At the r2SCAN+U level, Mn₄O₁₂Sr₇ (P2₁/c) shows a d_NN(Mn–O) of 1.87 Å and a d_NN(Sr–O) of 2.43 Å.
According to r²SCAN, BiInNi₆ (P4/mmm) (remark: metallic, and in good metals electrons carry most of the heat) has a bulk-to-shear modulus ratio of 2.36, a speed of longitudinal sound waves of 4.95 km s⁻¹, a sound velocity v_T (shear mode) of 2.58 km s⁻¹, a mean sound speed of 2.88 km s⁻¹, a T_D of 365 K and a minimum lattice thermal conductivity κ_min of 1.0 W m-1 K-1.
At the r²SCAN level, Co₂RuSc₆ (Immm) shows a Curie point of 89 K, a T_MFA of 207 K, a Weiss temperature of 198 K and a bandwidth of the spin-wave dispersion of 289 meV.
According to r²SCAN, MgNiRuSc (F4̄3m) has an E_form of -0.28 eV per atom.
At the HSE06 level, AgGa₂LaZn (I4̄m2) shows an elastic modulus C33 of 123.1 GPa, an elastic modulus C44 of 55.58 GPa, a VRH Poisson's ratio of 0.239, a polycrystalline longitudinal sound velocity of 4.414 km s⁻¹, an isotropic aggregate V_S of 2.585 km s⁻¹ and a Debye temperature from elastic constants of 311.3 K.
According to r²SCAN, O₄RuZn (Cmmm) has a mean atomic volume of 10.6 Å^3/atom.
According to r2SCAN+U, weberite Mn₂O₇Sb₂ has a hole effective mass in the ab plane of 6.1 m_e and a hole effective mass along c of 3.1 m_e.
According to r²SCAN, N₃Zr₄ (C2/m) has a net magnetic moment μ of 0.00 μB per atom.
According to r²SCAN, NiPt5Al2 (Pbam) has an E_form of -0.71 eV per atom.
At the r²SCAN level, Cl₇Cu₇P₁₂S₉ (P6₃mc) shows an energy spacing of the two uppermost valence bands of 0.00 eV.
According to PBEsol, PdNi4 (C2/m) has a mean density of states in a window of roughly ±0.2 eV centred on E_F of 1.663 states/eV per atom, a spin polarization near the Fermi level of -80.03 % and a largest local magnetic moment (spin contribution) of 0.669 μB.
At the r²SCAN level, V12Cr (R-3m) shows a μ_0M_s of 0.017 T and a spin polarization of the density of states at the Fermi level of 20 %.
At the r²SCAN level, AgCuF₆Ga (C2/c) shows a C46 of -4.9 GPa.
According to r2SCAN+rVV10, P₂Se₆SmTl (P2₁) has a mean Bader basin volume V_Bader of Tl of 29.6 Å^3, a mean Bader basin volume V_Bader of Sm of 18.7 Å^3, a mean Bader basin volume V_Bader of P of 14.7 Å^3 and a mean Bader basin volume V_Bader of Se of 30.8 Å^3.
At the r²SCAN level, Co₄Sn₁₂Y (Im3̄) shows a Co spin moment magnitude (with SOC) of 0.70 μB.
At the r²SCAN level, BCdMg (P3̄m1) shows a shear modulus of elasticity of 42 GPa and a Young's modulus of elasticity of 109 GPa.
At the r²SCAN level, B in place of Ge or Si at the interface of Si0.75Ge0.25 on Si(001) (0.84×10¹⁴ per cm²) (remark: the alloy is an ordered stand-in) shows an interface segregation energy E_seg with respect to bulk Si of -0.08 eV and a bulk-to-interface segregation energy ΔE_seg (Si₀.₇₅Ge₀.₂₅ bulk reference) of 0.02 eV.
According to r2SCAN+rVV10 with HSE06 band edges, P42/mnm ZnF2(110) on Pnma AlO2H(100) has a valence-band edge of ZnF₂ above that of AlO₂H of -1.40 eV and a conduction-band edge of ZnF₂ above that of AlO₂H of -3.10 eV.
At the r²SCAN level, AuCsO₈Se₂ (C2/m) shows an E_form of -0.80 eV per atom.
At the rev-vdW-DF2 level, a 2D sheet of F₂OV (Imm2) (number of layers: 1) shows a net magnetic moment μ of 0.25 μB per atom.
According to r²SCAN, an electron trapped by its own lattice distortion in Li₈N₂Te (I4₁md) (remark: no self-trapped carrier was found) has an energy gain of the trapped state over the delocalized state of 0.00 eV.
At the r²SCAN level, C₂KN₇Na₄ (C2/m) shows a net magnetic moment μ of 0.00 μB per atom.
At the r²SCAN level, Sc₃Se₂Sn (Immm) shows a mean Bader basin volume V_Bader of Sc of 11.9 Å^3, a mean Bader basin volume V_Bader of Sn of 36.1 Å^3 and a mean Bader basin volume V_Bader of Se of 30.5 Å^3.
At the r2SCAN+U level, MnRhIrO6 (P-31c) shows a theoretical E_gap of 0.00 eV.
According to r²SCAN, InPtZr (P6̄2m) has a mean atomic volume of 19.6 Å^3/atom.
According to r²SCAN, Ge₄Rh₂Ru (C2/m) has an E_form of -0.34 eV per atom.
At the r²SCAN level, Au₂Sn₂Sr (I4/mmm) shows a mean Bader basin volume V_Bader of Sr of 20.5 Å^3, a mean Bader basin volume V_Bader of Au of 28.7 Å^3 and a mean Bader basin volume V_Bader of Sn of 24.4 Å^3.
At the r²SCAN level, Ta₁₇.₆Si₈.₈Zr₄O₆₉.₆ glass (remark: a learned potential made the glass) shows a static k value of 12.940.
According to r2SCAN+rVV10, the (100) surface of Rb₂SnTe₅ (I4/mcm) (terminated by 2 Te over Rb₂SnTe, from the bulk band edges) has a surface ionization energy of 5.00 eV.
According to r2SCAN + SOC, electrons in La4Se7S (P1) (remark: The undoped crystal's own electrons and holes change the coefficient by 10 μV/K or more up to 10¹⁹ per cm³ at 600 K and up to 10¹⁹ at 900 K, and the second set's often at heavier doping and lower temperature too. Those values, of which some even have their sign reversed, hang on the gap, and on giving electrons and holes the same relaxation time. r2SCAN usually makes a gap too narrow) has a thermopower at 300 K for a doping level of 1e+18 cm⁻³ of -382 uV/K, a thermopower at 300 K for a doping level of 1e+19 cm⁻³ of -195 uV/K and a thermopower at 300 K for a doping level of 1e+20 cm⁻³ of -60 uV/K.
According to TM, C₁₄H₁₆N₂Se₆ (P1̄) (at 4 GPa) has a theoretical minimum direct energy gap of 1.137 eV.
According to r²SCAN, the (325̄1) surface of MoW₆ (R3̄) has an E_vac − E_F of 4.41 eV.